KIn(TeO3)2 (Pnma, orthorhombic) (geometry optimized with r2SCAN) was studied in DD-RSH-CAM with spin-orbit coupling, where its theoretical band gap equals 5.37 eV.
SrPbGeO4 (P212121, orthorhombic) was studied in DFT (r2SCAN), where its mean Bader charge (Sr) equals 1.65 e, its mean Bader charge (Pb) equals 1.34 e, its mean Bader charge (Ge) equals 2.40 e and its mean Bader charge (O) equals -1.35 e.
Within DFT (r2SCAN), LaInO3 (P63cm) is found to have a shear modulus of 53.2 GPa, a Young's modulus of 142 GPa, a Poisson ratio of 0.33, a density of 6.39 g/cm³, a hydrostatic bulk modulus of 139 GPa and a universal anisotropy index of 0.11.
Nitrogen incorporated on the oxygen sublattice in barium digermanate (BaGe2O5) (Cmce, orthorhombic) (at (0, 0.17, 0.4), Wyckoff 8f) was studied in r2SCAN with HSE06 band edges, where its zero phonon line (electron capture at charge 0) equals 2.17 eV, its relaxation energy (electron capture at charge 0) equals 0.93 eV, its mean phonon energy (electron capture at charge 0) equals 60 meV, its lower bound on the Huang Rhys factor (electron capture at charge 0) equals 15.7, its classical barrier to nonradiative capture (electron capture at charge 0) equals 0.41 eV and its emission peak if radiative (electron capture at charge 0) equals 1.23 eV.
Within DFT (r2SCAN), Y2SiAs (Cmcm, orthorhombic) is found to have a states at the Fermi level per eV per atom of its element (Y 4d) of 0.42, a states at the Fermi level per eV per atom of its element (Si 3p) of 0.18, a states at the Fermi level per eV per atom of its element (As 4s) of 0.001 and a states at the Fermi level per eV per atom of its element (As 4p) of 0.049.
Within DFT (r2SCAN), MgGaAl3 (P21/m) is found to have a states at the Fermi level per eV per atom of its element (Ga 4s) of 0.075, a states at the Fermi level per eV per atom of its element (Ga 4p) of 0.33 and a states at the Fermi level per eV per atom of its element (Al 3p) of 0.27.
Rb2CuCdF6 (P4/mmm) was studied in r2SCAN shifted to the HSE06 gap, where its onset of direct absorption at 1 per μm equals 3.89 eV, its theoretical onset above band gap equals 0.15 eV, its onset of direct absorption at 10 per μm equals 5.83 eV, its direct absorption at 589 nm equals 0.00 per μm and its efficiency of an ideal solar cell 0.5 μm thick by direct absorption equals 0.1 %.
Mg4IrPdIn2 (P-6m2) was studied in DFT (r2SCAN), where its elastic constant C33 equals 120.5 GPa, its elastic constant C44 equals 23.09 GPa, its Poisson's ratio (Hill average) equals 0.344, its longitudinal speed of sound in a polycrystal equals 4.304 km/s, its transverse speed of sound in a polycrystal equals 2.099 km/s and its elastic Debye temperature equals 260.7 K.
Zn2VIO7 (Pc, monoclinic) was studied in DFT (r2SCAN) (remark: signs depend on the cell's orientation), where its piezoelectric strain coefficient (d31) equals 2.9 pC/N, its piezoelectric strain coefficient (d32) equals -7.3 pC/N, its piezoelectric strain coefficient (d33) equals -5.7 pC/N and its piezoelectric strain coefficient (d35) equals -2.4 pC/N.
RhIn2 (I4/mcm) was studied in MACE-MPA-0 (machine-learned potential), where its formation energy equals -0.36 eV/atom.
Within DFT (r2SCAN), potassium aluminum tetrafluoride (KAlF4) (P4/mmm, tetragonal) is found to have a formation energy of -3.64 eV/atom.
Cs3Ge2I4Br3 (Immm, orthorhombic) was studied in r2SCAN+rVV10, where its field gradient Vzz (Ge) equals -2.44 ×10²¹ V/m², its field gradient's asymmetry (Ge) equals 0.81, its quadrupole coupling size (Ge) equals 11.5 MHz and its highest NQR line (Ge) equals 1.82 MHz.
The (100) face of MgMo2Si2 (P4/mbm, tetragonal) (outermost layer a half-occupied layer of Mg, subsurface Si) was studied in DFT (r2SCAN), where its tensile surface stress averaged over directions equals 2.6 N/m.
Within DFT (r2SCAN), Ni5In3Sn2 (Cmcm, orthorhombic) is found to have a wavelength (dip in reflectance) of 410 nm and a reflectance (dip in reflectance) of 42 %.
Within DFT (r2SCAN), Hf2AlB6 (P6/mmm, hexagonal) is found to have an interband ε2 (3 eV) of 15 and an interband ε2 (5 eV) of 9.8.
LaBi3Mn4O12 (Pm) was studied in DFT (r2SCAN), where its magnetic moment equals 0.80 μB/atom.
Lanthanum incorporated on the calcium sublattice in Ca2CuZn2P3 (P63/mmc, hexagonal) (in the growth environment that most promotes this defect) was studied in r2SCAN with HSE06 band edges, where its formation energy with Fermi level at valence band top (charge +1) equals 0.23 eV and its formation energy with Fermi level at valence band top (charge 0) equals 1.00 eV.
Within r2SCAN shifted to the HSE06 gap, KPuO2(CO3) (P63/mmc, hexagonal) is found to have a refractive index at long wavelengths of 1.71, an electronic permittivity of 2.93, a refractive index at 589 nm of 1.73, a birefringence at long wavelengths of 0.178, a birefringence at 589 nm of 0.185 and a Abbe number of 65.
Within r2SCAN-L, Y2Na2S2TeSe (Amm2, orthorhombic) is found to have a volume of 24.8 Å³/atom.
Ba2NiH4 (C2/c, monoclinic) was studied in DFT (r2SCAN), where its electron density of states mass equals 1.2 m_e, its effective density of conduction states at 300 K equals 3.5e+19 per cm³, its distance to the next conduction band equals 0.01 eV, its hole mass equals 2.7 m_e, its hole density of states mass equals 3.5 m_e and its effective density of valence states at 300 K equals 1.7e+20 per cm³.
Ra3ThS7 (Imm2) was studied in hybrid DFT (HSE06), where its theoretical least direct gap equals 3.05 eV, its theoretical band gap with spin-orbit coupling equals 2.88 eV and its theoretical least direct gap with spin-orbit coupling equals 3.02 eV.
Ta2Nb10RuAu3 (Pmmm, orthorhombic) was studied in DFT (r2SCAN), where its states at Fermi level with spin-orbit coupling equals 1.12 per eV per atom.
Within hybrid DFT (HSE06), phosphorus incorporated on the silicon sublattice in K-phase YSiO2N (C2/c, monoclinic) (at (0.08, 0.17, 0.63), Wyckoff 8f) (remark: By its imaginary polar vibration the perfect crystal would distort at 0 K, and these numbers are for the undistorted form) is found to have a transition level above valence band (+1/-1) of 4.44 eV and a transition level below conduction band (+1/-1) of 1.33 eV.
Within r2SCAN+rVV10, amorphous Zr-La-O-N (cation ratio Zr:La = 54:46, N/(N+O) = 0.11) (remark: a learned potential made the glass) is found to have a density of 5.87 g/cm³.
Within DFT (r2SCAN), V5Mn2Zn3 (Pmma, orthorhombic) (non-spin-polarized) is found to have a theoretical band gap of 0.00 eV.
C2HgN2Se2 (P21/c, monoclinic) was studied in rVV10, where its theoretical smallest direct gap equals 1.980 eV.
a body-centered cubic sodium(100)/rhombohedral copper gallium oxide (01-12) stack was studied in r2SCAN+rVV10, where its shortest distance across equals 2.36 Å and its interface dipole equals -1.02 eV.
Within a fit to the RPA's screening (on r2SCAN's bands), BiAsO3 (P-1) is found to have an inverse range of the screening of 1.30 Å⁻¹.
Within hybrid DFT (HSE06), the beryllium-beryllium pair (Be_Ga–Be_Ga) in gallium(III) arsenide (GaAs) is found to have a binding energy (positive if they attract) (Fermi level at the valence band's top) of -0.32 eV, a binding energy (positive if they attract) (Fermi level at mid-gap) of -0.32 eV, a binding energy (positive if they attract) (Fermi level at the conduction band's bottom) of -0.32 eV and a binding energy (positive if they attract) (between neutral defects) of -0.32 eV.
Within HSE06 + SOC, conduction electrons in calcium zirconium oxide (CaZrO3) (R3c, rhombohedral) is found to have a Seebeck coefficient at 300 K (doping 1e+18 per cm³) of -637 μV/K, a Seebeck coefficient at 300 K (doping 1e+19 per cm³) of -440 μV/K, a Seebeck coefficient at 300 K (doping 1e+20 per cm³) of -248 μV/K and a Seebeck coefficient at 300 K (doping 1e+21 per cm³) of -98 μV/K.
Within DFT (r2SCAN), the (110) surface of La5AgIn4 (P4/mmm) (10.4 Å film) is found to have a surface energy of 0.76 J/m2.
Within r2SCAN+U, SrV(AsO4)2 (C2/m, monoclinic) is found to have a Curie Weiss temperature of -12 K.